Simulation summary

trigonal HfSeTe [P3m1] by HSE06+D3(BJ) -> unit cell volume 233.2 Å³, number of atoms in the cell 9